YCuO3 (space group Pnma, orthorhombic) by SCAN -> D_calc 5.94 g/cm3
Hf2SnTiO8 (space group Cmm2) by AM05 -> average ε_∞ 5.249, directionally averaged long-wavelength refractive index 2.291
Ce2Ir5B4 (space group Fmmm, orthorhombic) by DFT-r2SCAN -> mean Bader atomic volume of cerium 18.3 Å³, mean Bader atomic volume of iridium 17.6 Å³, mean Bader atomic volume of boron 7.7 Å³
Zn2InPN4 (space group Pmn2_1, orthorhombic), p-type transport by HSE06+SOC -> thermoelectric power (TEP) at 900 K with doping of 1e+18 per cubic centimetre 726 uV/K, thermoelectric power (TEP) at 900 K with doping of 1e+19 per cubic centimetre 528 uV/K, thermoelectric power (TEP) at 900 K with doping of 1e+20 per cubic centimetre 330 uV/K, thermoelectric power (TEP) at 900 K with doping of 1e+21 per cubic centimetre 144 uV/K
Sr2Ag6Ga3 (space group R-3c, rhombohedral) by DFT-r2SCAN -> σ_abs/V for a small spherical nanoparticle in water at λ = 400–700 nm 19 μm²/μm³, σ_abs/V for a small spherical nanoparticle in water at λ = 700–1350 nm 4.1 μm²/μm³
a-(TiO2)0.851(Nb2O5)0.115(Bi2O3)0.034 by r2SCAN+rVV10 (remark: a learned potential made the glass) -> ⟨Z*⟩ of Bi 4.71 e, ⟨Z*⟩ of Nb 6.17 e, ⟨Z*⟩ of O -2.67 e, ⟨Z*⟩ of Ti 5.36 e
KLYF (space group P2_1/c, monoclinic) by DFT-r2SCAN -> Li NQCC (absolute value) 0.078 MHz, highest NQR transition frequency for Li 0.041 MHz, EFG tensor eigenvalue V_zz for Y -3.09 ×10²¹ V/m², quadrupole asymmetry parameter for yttrium 0.81
CsRbV2N4 (space group F-43m, cubic) by DFT-r2SCAN -> CBM effective mass 0.26 m_e
Ag6Al8S15 (space group F23, cubic) by r2SCAN+rVV10 -> total magnetic moment per atom 0.00 μ_B/atom
Mn5Si (space group R32, rhombohedral) by SevenNet-0 (machine-learned potential) -> average volume per atom 11.1 A^3/atom
Ba6PdPt (space group P-31c, trigonal) by DFT-r2SCAN -> elastic stiffness C11 24.3 GPa, elastic stiffness C12 8.5 GPa, elastic stiffness C13 7.5 GPa, elastic stiffness C33 31.1 GPa, elastic stiffness C44 6.5 GPa, elastic stiffness C15 -0.2 GPa
Ca5Ga2Sn (space group I4/mcm) by DFT-r2SCAN -> G-modulus 21.1 GPa, E-modulus 52.3 GPa, Poisson's ratio 0.24, D_calc 3.18 g/cm3, hydrostatic bulk modulus 33.5 GPa, universal anisotropy 0.98
beta-GeSe2 (space group P21/c), O on Se's site, site 4e at 0.43 0.17 0.4 by r2SCAN+rVV10 with HSE06 band edges -> trap level E_t − E_v (0/2-) 2.32 eV, trap depth E_c − E_t (0/2-) 0.12 eV
BaAu2ZnGa (space group I-4m2, tetragonal) by DFT-r2SCAN -> EFG tensor eigenvalue V_zz for Ba 3.30 ×10²¹ V/m², quadrupole asymmetry parameter for barium 0.00, Ba NQCC (absolute value) 18.8 MHz, highest NQR transition frequency for Ba 9.42 MHz, EFG tensor eigenvalue V_zz for Zn 2.62 ×10²¹ V/m², quadrupole asymmetry parameter for zinc 0.00
La2NiLiGe4 (space group Amm2, orthorhombic) by PBEsol+DMFT -> maximum dynamically screened moment of a d shell in the paramagnetic state 0.046 μB, maximum instantaneous local moment of a d shell 0.985 μB, quasiparticle mass enhancement 1/Z 1.080
Ca2YMoO6 (space group P2_1/c, monoclinic) by r2SCAN+U -> J_s 0.090 T
a-(ZrO2)0.374(La2O3)0.07(TeO2)0.556 by r2SCAN with HSE06's shift (remark: a learned potential made the glass) -> calculated Tauc band gap 3.825 eV, n at 633 nm 2.129
FrS2AtO8 (space group C2/m, monoclinic) by r2SCAN shifted to the HSE06 gap -> static refractive index n(0) 1.70, optical permittivity ε_opt 2.90, n(589 nm) 1.74, long-wavelength birefringence 0.239, birefringence at 589 nm 0.273, ν_d 27
Pb2VO2(SeO3)2Cl (space group P21), on the r2SCAN structure by HSE06 with spin-orbit coupling -> calculated minimum direct band gap 2.63 eV
Ti3Cu (space group Pm-3n, cubic) by DFT-PBEsol -> Poisson's ratio (Voigt–Reuss–Hill average) 0.310, isotropic aggregate V_P 6.077 km s⁻¹, transverse acoustic velocity v_T in polycrystalline form 3.190 km s⁻¹, θ_D from the mean sound velocity 431.5 K
antiperovskite Sc3PbB, conduction-band electrons by r2SCAN+SOC (remark: The undoped crystal's own electrons and holes change the coefficient by 10 μV/K or more up to 10²¹ per cm³ at 300 K, up to 10²¹ at 600 K and up to 10²¹ at 900 K, and the second set's often at heavier doping and lower temperature too. Those values, of which some even have their sign reversed, hang on the overlap, and on giving electrons and holes the same relaxation time. r2SCAN can close a real gap. HSE06 gives these bands no gap) -> thermoelectric power (TEP) at 600 K with doping of 1e+18 per cubic centimetre 39 uV/K, thermoelectric power (TEP) at 600 K with doping of 1e+19 per cubic centimetre 39 uV/K, thermoelectric power (TEP) at 600 K with doping of 1e+20 per cubic centimetre 34 uV/K, thermoelectric power (TEP) at 600 K with doping of 1e+21 per cubic centimetre -27 uV/K
CaCN2 (space group R-3m), interstitial H, in the growth that favours it most by r2SCAN with HSE06 band edges -> formation energy in the +1 charge state with the Fermi level at the valence band maximum -0.18 eV, formation energy in the 0 charge state with the Fermi level at the valence band maximum 2.99 eV, formation energy in the -1 charge state with the Fermi level at the valence band maximum 5.10 eV
TcHICl6 (space group P1) by r2SCAN+rVV10 shifted to the HSE06 gap -> static refractive index n(0) 2.06, optical permittivity ε_opt 4.22, n(589 nm) 2.21, long-wavelength birefringence 0.443, birefringence at 589 nm 0.579, photon energy at which the direct absorption coefficient reaches 1 μm⁻¹ 2.54 eV
KRhF6 (11-20) (space group R-3, rhombohedral), 3.7 Å thick film by DFT-HSE06 -> highest spin magnetic moment among all atomic sites 1.185 μB